DFT results

Q: What does HSE06 hybrid DFT give for HgBeF4 [Fddd]?
A: The calculated minimum direct band gap is 5.22 eV.